{"formula": "Cu3Pt3NiSn", "sg": "Amm2", "xc": "r²SCAN", "enthalpy of formation [eV per atom]": -0.19}
{"formula": "anhydrite (CaSO4)", "case": "CB electrons", "xc": "HSE06 + SOC", "peak relaxation-time-normalized power factor at 300 K [×10¹⁰ W/(m K² s)]": 3.0, "peak relaxation-time-normalized power factor at 600 K [×10¹⁰ W/(m K² s)]": 8.3, "peak relaxation-time-normalized power factor at 900 K [×10¹⁰ W/(m K² s)]": 16}
{"formula": "Ag6ZnSb", "sg": "P4/mmm", "xc": "r²SCAN", "number of 4d electrons per silver atom in filled states": 9.9, "occupied Ag 4d band centre relative to EF [eV]": -4.97, "number of 3d electrons per zinc atom in filled states": 10, "occupied Zn 3d band centre relative to EF [eV]": -7.66, "number of 5s electrons per antimony atom in filled states": 1.8, "occupied Sb 5s band centre relative to EF [eV]": -9.48}
{"formula": "Sr5As2P6", "sg": "C2/m", "case": "electrons", "xc": "HSE06 + SOC", "peak relaxation-time-normalized power factor at 300 K [×10¹⁰ W/(m K² s)]": 18, "peak relaxation-time-normalized power factor at 600 K [×10¹⁰ W/(m K² s)]": 36, "peak relaxation-time-normalized power factor at 900 K [×10¹⁰ W/(m K² s)]": 46}